{"compound": "AlGaBaTe4", "space_group": "P4/nbm", "system": "silicon incorporated on the aluminum sublattice", "method": "r2SCAN+rVV10 with HSE06 band edges", "E_ZPL (hole capture, initial charge 0) [eV]": 1.46, "relaxation energy E_rel (hole capture, initial charge 0) [eV]": 0.17, "mean phonon energy ħω for hole capture at q = 0 [meV]": 17, "lower-bound Huang-Rhys factor for capture of a hole by the defect with charge 0": 9.6, "ΔEb (classical, nonradiative hole capture, q = 0) [eV]": 2.49, "PL peak position for radiative hole capture by the 0 charge state [eV]": 1.29}
{"compound": "InCaKCl6", "space_group": "P-31c", "method": "r2SCAN+rVV10", "number of electrons in occupied 3p states per K atom": 6.0, "DOS-weighted average of E − E_VBM over occupied K 3p states [eV]": -10.74, "number of electrons in occupied 5s states per In atom": 0.8, "DOS-weighted average of E − E_VBM over occupied In 5s states [eV]": -5.58, "number of electrons in occupied 5p states per In atom": 1.4, "number of electrons in occupied 3p states per Cl atom": 5.6}
{"compound": "Al3FeLa3Si2", "space_group": "P-62m", "method": "r²SCAN", "La 5d contribution to N(EF) in states per eV per La atom": 0.34, "La 4f contribution to N(EF) in states per eV per La atom": 0.035, "Fe 3d contribution to N(EF) in states per eV per Fe atom": 0.96, "Al 3p contribution to N(EF) in states per eV per Al atom": 0.10, "Si 3p contribution to N(EF) in states per eV per Si atom": 0.13}
{"compound": "M-type gadolinium tantalate", "space_group": "C2/c", "system": "neutral oxygen vacancy defect, 8f site at (0.24, 0.47, 0.21), O-rich conditions", "method": "r²SCAN", "formation energy [eV]": 6.35}
{"compound": "RbAuSe2O8", "space_group": "P-1", "method": "r²SCAN", "valence-band hole effective mass at an angle of 21° to a [m₀]": 1.9, "hole mass 9° off [10−1] [m₀]": 4.0, "hole effective mass mh* at 16° from the b* axis [m₀]": 9.7}
{"compound": "BaAgZn", "space_group": "P-6m2", "method": "r²SCAN", "bulk resistivity times mean free path along the axis where the product is largest [×10⁻¹⁶ Ω m²]": 18.2}
{"compound": "InZn2PdSr", "space_group": "Imm2", "method": "MACE-MPA-0 (machine-learned potential)", "lowest zone-center optical phonon frequency (negative if imaginary) [cm-1]": 66.13}
{"compound": "Zr3Hf2CaN6", "space_group": "C2/m", "method": "r²SCAN", "plasma frequency ωp [eV]": 4.80, "r.m.s. Fermi speed [×10⁵ m/s]": 6.92, "ρλ [×10⁻¹⁶ Ω m²]": 15.8, "lowest free-carrier plasma energy [eV]": 4.24, "ħω_p (max) [eV]": 5.32, "best-axis ρλ [×10⁻¹⁶ Ω m²]": 13.3}
{"compound": "SrLaCuSe3", "space_group": "Cmcm", "method": "r2SCAN+rVV10 shifted to the HSE06 gap", "theoretical absorption edge offset above Eg [eV]": 0.57, "threshold energy for direct absorption of 10 per micrometer [eV]": 3.50, "α at 589 nm (direct transitions only) [per μm]": 0.00, "theoretical maximum power conversion efficiency of a 0.5 μm thick solar cell from direct absorption [%]": 8.6}
{"compound": "CuBa2Si2O7", "space_group": "P-421m", "system": "Ba 3d XPS peak, reference: barium, in space group 229", "method": "r²SCAN", "binding energy EB (E_VBM = 0) [eV]": 778.62, "core-level shift (CLS) [eV]": -1.88, "initial-state term of the binding energy shift ΔEB [eV]": -4.09, "final-state part of the XPS binding energy shift [eV]": 2.21}
{"compound": "Al6IrSr", "space_group": "P4/mmm", "method": "r²SCAN", "volume [A^3/atom]": 19.8}
{"compound": "Ba2Cu2SbP", "space_group": "P-6m2", "method": "r2SCAN+rVV10", "Ba 5d contribution to N(EF) in states per eV per Ba atom": 0.27, "Cu 3d contribution to N(EF) in states per eV per Cu atom": 0.039, "Sb 5s contribution to N(EF) in states per eV per Sb atom": 0.002, "Sb 5p contribution to N(EF) in states per eV per Sb atom": 0.21, "P 3p contribution to N(EF) in states per eV per P atom": 0.029}
{"compound": "ScHo3O6", "space_group": "R-3", "method": "r²SCAN", "remark": "4f levels left out", "E_above_hull [meV per atom]": 0.0, "mass density [g/cm3]": 7.63}
{"compound": "Cr3Mg2YS8", "space_group": "R-3m", "method": "HSE06", "theoretical band gap Eg [eV]": 2.55}
{"compound": "As2TeSe2", "space_group": "R3m", "system": "holes", "method": "r2SCAN+SOC", "remark": "The undoped crystal's own electrons and holes change the coefficient by 10 μV/K or more up to 10¹⁸ per cm³ at 600 K and up to 10¹⁹ at 900 K, and the second set's often at heavier doping and lower temperature too. Those values, of which some even have their sign reversed, hang on the gap, and on giving electrons and holes the same relaxation time. r2SCAN usually makes a gap too narrow. HSE06 gives these bands a gap of 0.69 eV", "S (300 K, doping 1e+18 cm⁻³) [μV/K]": 554, "S (300 K, doping 1e+19 cm⁻³) [μV/K]": 358, "S (300 K, doping 1e+20 cm⁻³) [μV/K]": 179, "S (300 K, doping 1e+21 cm⁻³) [μV/K]": 59}
{"compound": "V9Sc7O24", "space_group": "P1", "method": "r2SCAN+U and HSE06", "high-frequency dielectric constant ε∞": 4.49, "ionic part of the relative permittivity": 9.74, "refractive index n": 2.12, "Δn": 0.030, "sub-bandgap reflectance": 0.129, "electronic contribution to the polarizability [Å³ per formula unit]": 56.8}
{"compound": "Pa3Fr4O10", "space_group": "I4/mmm", "method": "r²SCAN", "Pa 6d contribution to N(EF) in states per eV per Pa atom": 0.026, "Pa 5f contribution to N(EF) in states per eV per Pa atom": 0.13, "O 2p contribution to N(EF) in states per eV per O atom": 0.51}
{"compound": "ScHf2Rh", "space_group": "Immm", "method": "r²SCAN", "bare Drude plasma energy [eV]": 4.21, "smallest eigenvalue of the unscreened plasma frequency tensor [eV]": 3.52, "ħω of the lowest plasmon [eV]": 14.64, "plasmonic quality factor −ε1/ε2 at 633 nm": 0.11, "solar energy absorption of an opaque layer [%]": 41, "daylight transmittance of a 10 nm film [%]": 25}
{"compound": "scandium oxychloride (ScOCl)", "space_group": "Pmmn", "system": "magnesium incorporated on the scandium sublattice, under the most favorable growth conditions for the defect", "method": "r2SCAN+rVV10 with HSE06 band edges", "remark": "further charges may be stable", "formation energy (charge +3, Fermi level at VBM) [eV]": 2.46, "formation energy (charge +1, Fermi level at VBM) [eV]": 2.46, "formation energy (charge 0, Fermi level at VBM) [eV]": 1.99, "formation energy (charge -1, Fermi level at VBM) [eV]": 3.27}
{"compound": "orthorhombic dicalcium silicide", "method": "r²SCAN", "dimensionless Fröhlich coupling strength for electrons": 0.476, "electron-polaron binding energy Eb [meV]": 15, "polaron effective mass m*p (electron) [m₀]": 0.31, "αh": 0.683, "Eb (hole polaron) [meV]": 22, "polaronic hole mass [m₀]": 0.57}
{"compound": "Cd2Zn4NiTi", "space_group": "P4/mmm", "method": "MACE-MPA-0 (machine-learned potential)", "remark": "doubtful: it relaxed to a cell whose proportions differ from the given one's by over 8%", "lowest zone-center optical phonon frequency (negative if imaginary) [cm-1]": 81.75}
{"compound": "rock-salt scandium antimonide", "method": "r²SCAN", "theoretical band gap Eg [eV]": 0.00}
{"compound": "hafnium tin carbide (Hf2SnC)", "space_group": "R3m", "method": "r²SCAN", "stiffness coefficient c11 [GPa]": 273, "stiffness coefficient c12 [GPa]": 64.0, "stiffness coefficient c13 [GPa]": 91.3, "stiffness coefficient c33 [GPa]": 276, "stiffness coefficient c44 [GPa]": 95.9, "stiffness coefficient c14 [GPa]": -9.2}
{"compound": "Cs2LaF6", "space_group": "P-62m", "method": "r²SCAN", "total magnetic moment per atom [μB per atom]": 0.11}
{"compound": "Ta2Ba4O9", "space_group": "P63/m", "system": "oxygen vacancy defect, 6h site at (0.47, 0.05, 0.25), under the most favorable growth conditions for the defect", "method": "r2SCAN with HSE06 band edges", "remark": "From another starting structure this defect rearranged the whole cell, so a lower form exists, its energies are upper limits, and its levels may be wrong", "formation energy (EF = Eg/2) [eV]": -0.58}
{"compound": "CrMn3Li2O8", "space_group": "C2/m", "method": "HSE06", "maximum absolute local magnetic moment on Mn (atomic-sphere integration) [μB]": 3.34, "maximum absolute local magnetic moment on Cr (atomic-sphere integration) [μB]": 2.43}
{"compound": "chromium potassium sulfate (KCr(SO4)2)", "space_group": "P-3", "method": "r2SCAN+U", "μ_Cr [μB]": 2.45}
{"compound": "NbRhCoO6", "space_group": "P42nm", "method": "r2SCAN+U", "D(EF) [per eV per atom]": 0.066}
{"compound": "Hf4NiGe4", "space_group": "C2/m", "system": "(110) surface, 13.8 Å film", "method": "GGA-PBEsol", "vacuum work function [eV]": 4.53}
{"compound": "tetragonal zirconia", "system": "at 300 kelvin", "method": "r²SCAN", "median mean free path of heat-carrying phonons [nm]": 3.0, "median group speed of heat-conducting phonon modes [km s⁻¹]": 4.1, "thermal-conductivity-weighted median phonon lifetime [ps]": 0.90}
{"compound": "Ga5RuY", "space_group": "P4/mmm", "method": "r²SCAN", "average Bader charge of Y [e]": 1.52, "average Bader charge of Ru [e]": -0.98, "average Bader charge of Ga [e]": -0.11}
{"compound": "CaBi2O6Te", "space_group": "R3", "method": "r²SCAN", "theoretical aV (lowest direct gap) [eV]": 3.03, "inverse volume compressibility [GPa]": 30.4}